Calculated properties

Task: estimate the r2SCAN+U result for Ba₂MgMoO₆ (No. 225).
Answer: cell volume V 531.2 Å³, number of atoms in the cell 40 and volume per atom 13.28 Å³